First-principles data

| Crystal | Symmetry | Theory | Remark | Result |
|---|---|---|---|---|
| monoclinic Hf2RuGe | #11 | r2SCAN | - | conventional cell volume (8 atoms) 147.1 Å³ |
| V4SiC2 | Cmcm | r2SCAN | - | volume of the conventional unit cell (28 atoms) 303.8 Å³ |
| tetragonal SmZnAsO | #129 | r2SCAN | - | cell volume V (8 atoms) 143.2 Å³ |
| orthorhombic CsSn2F5 | #42 | r²SCAN+rVV10 | - | volume of the unit cell (Z = 4) 623.0 Å³; volume per atom 19.47 Å³ |
| tetragonal Ca6As3O2 | #139 | r2SCAN | - | cell volume V 492.6 Å³; number of formula units Z 2 |
| tetragonal MgZnSe2 | #115 | PET-OMAD-S (machine-learned potential) | - | unit-cell volume 96.90 Å³; number of formula units Z 1 |
| trigonal Mo3CrAl2C2 | #156 | PBEsol | - | volume of the conventional unit cell 100.0 Å³; number of atoms in the cell 8; volume per atom 12.50 Å³ |
| MgGdCo4 | F-43m | PET-OMat-S (machine-learned potential) | not the ground state | conventional cell volume 346.9 Å³; number of atoms in the cell 24 |
| Sc2WN4 | P2/c | r2SCAN | - | unit cell volume (Z = 2) 169.4 Å³ |
| MnRh | Pm-3m | SevenNet-0 (machine-learned potential) | - | unit cell volume (2 atoms) 28.15 Å³ |
| trigonal In2PAs | #156 | GFN1-xTB (tight binding) | - | volume of the unit cell 327.2 Å³; number of formula units Z 3; volume per atom 27.27 Å³ |
| CePt2 | Fd-3m | r²SCAN+rVV10 | - | conventional cell volume (24 atoms) 460.6 Å³; volume per atom 19.19 Å³ |
| rhombohedral TlScF6 | #148 | r2SCAN | doubtful: two programs disagree under PBEsol | unit-cell volume (hexagonal axes, Z = 3) 367.3 Å³ |
| orthorhombic TlMnZrF7 | #63 | r²SCAN+U+rVV10 | - | volume of the conventional unit cell (40 atoms) 598.0 Å³ |
| WRh3As5 | P21/c | r²SCAN+rVV10 | - | unit cell volume 1179 Å³; number of atoms in the cell 72 |
| triclinic KCu2AsS3 | #2 | HSE06 | - | conventional cell volume (28 atoms) 590.8 Å³; volume per atom 21.10 Å³ |